First-principles data

compound & symmetry & method & London magnetic penetration depth of the defect-free crystal (r2SCAN plus any SOC correction) [nm] & r2SCAN superconducting coherence length in the clean limit, including any spin-orbit correction [nm] & λ_ep⟨(ħω)²⟩ in r²SCAN, including any correction for spin–orbit coupling [meV²] & ω_ln [meV] \\
\hline
MgTi3N & Pm-3m, No. 221 & r²SCAN & 71 & 2281 & 312 & 23.8 \\